Simulation summary

| Compound | Symmetry | Method | Volume of the unit cell (36 atoms) [Å³] |
|---|---|---|---|
| MnSO₄·H₂O | C2/c, monoclinic | r2SCAN+U+rVV10 | 375.5 |